According to GFN1-xTB (tight binding), graphite (C) (P6₃/mmc) (+2% [1-100] uniaxial strain) has a frequency of the lowest Γ-point optical mode (negative values denote imaginary frequencies) of 22.74 cm-1.